Calculations on InCrSbO6 in P42nm with r2SCAN+U yield a max. phonon frequency of 778 cm-1, an average phonon frequency of 384 cm-1, a Debye temperature from the mean phonon frequency of 737 K, a largest phonon band gap of 20 cm-1, a ZPVE of 71.5 meV atom⁻¹ and a specific isochoric heat capacity c$_v$ at T = 298 K of 0.432 kJ/(kg K).
With DFT-r2SCAN, we obtain for Zn$_2$GeSiN$_4$ in I$\bar{4}$ a max. phonon frequency of 936 cm-1, a highest zone-centre LO frequency of 936 cm-1, an average phonon frequency of 459 cm-1, a Debye temperature from the mean phonon frequency of 881 K, a largest phonon band gap of 83 cm-1 and a ZPVE of 85.4 meV atom⁻¹.
Calculations on HfCoF$_6$ in R$\bar{3}$ with r2SCAN+U yield a max. phonon frequency of 651 cm-1, an average phonon frequency of 266 cm-1, a Debye temperature from the mean phonon frequency of 510 K, a largest phonon band gap of 127 cm-1, a ZPVE of 49.5 meV atom⁻¹ and a specific isochoric heat capacity c$_v$ at T = 298 K of 0.481 kJ/(kg K).
With DFT-r2SCAN, we obtain for SnZnAsP in I2$_1$2$_1$2$_1$ a max. phonon frequency of 338 cm-1, a highest zone-centre LO frequency of 335 cm-1, an average phonon frequency of 188 cm-1, a Debye temperature from the mean phonon frequency of 360 K, a largest phonon band gap of 51 cm-1 and a ZPVE of 34.9 meV atom⁻¹.
With DFT-r2SCAN, we obtain for Sr$_2$SeO$_4$F$_2$ in C2/c a max. phonon frequency of 919 cm-1, a highest zone-centre LO frequency of 919 cm-1, an average phonon frequency of 321 cm-1, a Debye temperature from the mean phonon frequency of 615 K, a largest phonon band gap of 349 cm-1 and a ZPVE of 59.6 meV atom⁻¹.
Calculations on low-temperature Li$_3$AsO$_4$ with DFT-r2SCAN yield a max. phonon frequency of 899 cm-1, a highest zone-centre LO frequency of 899 cm-1, an average phonon frequency of 435 cm-1, a Debye temperature from the mean phonon frequency of 835 K, a largest phonon band gap of 196 cm-1 and a ZPVE of 80.9 meV atom⁻¹.
Calculations on SnNa$_4$Se$_4$ in P$\bar{4}$2$_1$c with r2SCAN+rVV10 yield a max. phonon frequency of 253 cm-1, a highest zone-centre LO frequency of 253 cm-1, an average phonon frequency of 137 cm-1, a Debye temperature from the mean phonon frequency of 262 K, a largest phonon band gap of 13 cm-1 and a ZPVE of 25.4 meV atom⁻¹.
With r2SCAN+rVV10, we obtain for SrLaAsSe in R3m a max. phonon frequency of 210 cm-1, a highest zone-centre LO frequency of 210 cm-1, an average phonon frequency of 122 cm-1, a Debye temperature from the mean phonon frequency of 234 K, a largest phonon band gap of 0 cm-1 and a ZPVE of 22.7 meV atom⁻¹.